Formula & Symmetry & Theory & Result \\
\hline
CaNiAl4As2 & R-3m & r²SCAN & volume of the conventional unit cell (hexagonal axes, Z = 3) 453.4 Å³ \\
bridgmanite (MgSiO3) & Pnma & r2SCAN+U & conventional cell volume (20 atoms) 162.4 Å³; volume per atom 8.120 Å³ \\
Cs₂H₂SSe & Pm & GGA-PBEsol & unit cell volume (6 atoms) 186.1 Å³ \\
MnO₃Zr & R3̄ & HSE & volume of the conventional unit cell (hexagonal axes) 368.1 Å³; number of atoms in the cell 30 \\
GaGe₃SbTe₆ & R3m & r2SCAN+rVV10 & unit cell volume (hexagonal axes) 930.4 Å³; number of formula units Z 3; volume per atom 28.19 Å³ \\
AlCW₂ & P6₃/mmc & r2SCAN+SOC & unit cell volume 104.4 Å³; number of formula units Z 2 \\
rutile WO2 & P42/mnm & r²SCAN & conventional cell volume (6 atoms) 66.58 Å³ \\
Br₄HgKRb & P2₁/m & r2SCAN+rVV10 & unit-cell volume (14 atoms) 493.8 Å³ \\